Simulation summary

crystal  symmetry  case  method  net magnetization [μ_B/atom]
Mn2Ge  I4/mmm  (001) surface, 18.4 Å film  LDA  1.0
La<sub>3</sub>OsO<sub>7</sub>  #63  -  r²SCAN  0.0